Within MACE-MPA-0 (machine-learned potential), RuFe [Pm-3m, No. 221] is found to have a cell volume V of 26.05 Å³, a number of atoms in the cell of 2 and a volume per atom of 13.02 Å³.
Within vdW-DF-cx, cubic TiPbO3 is found to have a cell volume V (Z = 1) of 61.11 Å³ and a volume per atom of 12.22 Å³.
Within r²SCAN+rVV10, Bi3Lu5S12 [P21/m, No. 11] is found to have a cell volume V of 997.6 Å³ and a number of atoms in the cell of 40.
Within r2SCAN, SrYO2 [C2/m] is found to have a cell volume V of 3075 Å³ and a number of formula units Z of 40.
Within r2SCAN, NbErBa2O6 [Fm-3m, No. 225] is found to have a cell volume V of 598.0 Å³ and a number of formula units Z of 4.
Ag10AuPt [Cm, No. 8] was studied in PBEsol, where its cell volume V equals 395.8 Å³ and its number of formula units Z equals 2.
Within MACE-MPA-0 (machine-learned potential), Hf2AlInO6 [P4/mmm, No. 123] is found to have a cell volume V (10 atoms) of 141.1 Å³.
AgI [Cmme, No. 67] was studied in HSE06+D3(BJ), where its cell volume V equals 263.7 Å³, its number of atoms in the cell equals 8 and its volume per atom equals 32.96 Å³.
GaPd6Mg [P4/mmm, No. 123] was studied in rev-vdW-DF2, where its cell volume V equals 121.7 Å³ and its number of atoms in the cell equals 8.
Within WC, Pd5SnP [P4/mmm] is found to have a cell volume V of 107.9 Å³ and a number of formula units Z of 1.
Within r2SCAN, Zr3N4 [Cmcm] is found to have a cell volume V of 343.3 Å³ and a number of formula units Z of 4.
RbCs3Br4 [Cmmm, No. 65] was studied in PET-OMAD-S+D3(BJ) (machine-learned potential), where its cell volume V equals 675.8 Å³, its number of formula units Z equals 2 and its volume per atom equals 42.24 Å³.
Within r²SCAN+rVV10, SnLa2Na2Se5 [Cm, No. 8] is found to have a cell volume V of 561.4 Å³ and a number of formula units Z of 2.
Within r2SCAN, Pd2YP2 [I4/mmm, No. 139] is found to have a cell volume V (Z = 2) of 164.5 Å³.
Within r²SCAN+U, ZnWF6 [R-3] is found to have a cell volume V (hexagonal axes, 24 atoms) of 316.8 Å³.
Ga2Mg3S6 [R3, No. 146] was studied in r2SCAN, where its cell volume V (hexagonal axes, 33 atoms) equals 762.3 Å³.